Computed values

According to PBEsol, Ce3O (P4/nmm) has a cell volume (Z = 2) of 161.7 Å³.

According to PET-OMat-S (machine-learned potential), GeSn2N4 (Pm) has a unit cell volume of 213.9 Å³ and a number of formula units Z of 2.

According to MS-B86bl, Ta2ZrSi6 (C222) has a volume of the unit cell of 270.7 Å³ and a number of formula units Z of 2.

According to HSE06, YBO3 (R-3c) has a conventional cell volume (hexagonal axes) of 355.8 Å³ and a number of formula units Z of 6.

At the PBEsol level, NiCu₄ (I4/m) shows a volume of the unit cell of 110.7 Å³ and a number of atoms in the cell of 10.

According to r2SCAN+rVV10, Ge₃Se₂S (C2/m) has a cell volume V (Z = 4) of 504.7 Å³.

At the r2SCAN+rVV10 level, CdTeI (C2/m) shows a conventional cell volume of 443.5 Å³, a number of formula units Z of 4 and a volume per atom of 36.96 Å³.

At the HSE06 level, Tl₄V₂O₇ (thallium pyrovanadate) (P3̄m1) shows a unit cell volume of 246.0 Å³ and a number of formula units Z of 1.